Simulation summary

formula & theory & remark & result \\
\hline
amorphous Si61Al27B12 oxide & r2SCAN+rVV10 & a learned potential made the glass & mean Born effective charge (BEC) on aluminum atoms 2.68 e; mean Born effective charge (BEC) on boron atoms 2.15 e; mean Born effective charge (BEC) on oxygen atoms -1.62 e; mean Born effective charge (BEC) on silicon atoms 3.19 e \\
amorphous In74Si18Sn8 oxide & r2SCAN+rVV10 & a learned potential made the glass & mean Born effective charge (BEC) on indium atoms 3.28 e; mean Born effective charge (BEC) on oxygen atoms -2.04 e; mean Born effective charge (BEC) on silicon atoms 3.31 e; mean Born effective charge (BEC) on tin atoms 3.95 e \\
a-In$_{2}$O$_{3}$–Ga$_{2}$O$_{3}$–SnO$_{2}$–ZnO (62.1 mol% In$_{2}$O$_{3}$, 10.3 mol% Ga$_{2}$O$_{3}$, 15.5 mol% SnO$_{2}$, 12.1 mol% ZnO) & r2SCAN+rVV10 & a learned potential made the glass & mean Born effective charge (BEC) on gallium atoms 2.94 e; mean Born effective charge (BEC) on indium atoms 3.25 e; mean Born effective charge (BEC) on oxygen atoms -2.12 e; mean Born effective charge (BEC) on tin atoms 3.93 e; mean Born effective charge (BEC) on zinc atoms 2.15 e \\
a-ZrO$_{0.8}$N$_{0.8}$ & r2SCAN+rVV10 & a learned potential made the glass & mean Born effective charge (BEC) on nitrogen atoms -3.50 e; mean Born effective charge (BEC) on oxygen atoms -2.84 e; mean Born effective charge (BEC) on zirconium atoms 5.08 e \\
a-As$_{10}$Se$_{76}$S$_{14}$ (at.%) & r2SCAN+rVV10 & a learned potential made the glass & mean Born effective charge (BEC) on arsenic atoms 1.71 e; mean Born effective charge (BEC) on sulfur atoms -0.43 e; mean Born effective charge (BEC) on selenium atoms -0.14 e \\
a-Ge$_{16}$As$_{44}$P$_{7}$Se$_{33}$ (at.%) & r2SCAN+rVV10 & a learned potential made the glass & mean Born effective charge (BEC) on arsenic atoms 0.34 e; mean Born effective charge (BEC) on germanium atoms 2.12 e; mean Born effective charge (BEC) on phosphorus atoms -0.17 e; mean Born effective charge (BEC) on selenium atoms -1.48 e \\
a-Ag$_{15}$As$_{15}$Sb$_{20}$Se$_{50}$ (at.%) & r2SCAN+rVV10 & a learned potential made the glass & mean Born effective charge (BEC) on silver atoms 1.05 e; mean Born effective charge (BEC) on arsenic atoms 1.17 e; mean Born effective charge (BEC) on antimony atoms 3.25 e; mean Born effective charge (BEC) on selenium atoms -1.97 e \\
amorphous Zn62W20Ga18 oxide & r2SCAN+rVV10 & a learned potential made the glass & mean Born effective charge (BEC) on gallium atoms 2.96 e; mean Born effective charge (BEC) on oxygen atoms -1.94 e; mean Born effective charge (BEC) on tungsten atoms 4.99 e; mean Born effective charge (BEC) on zinc atoms 2.23 e \\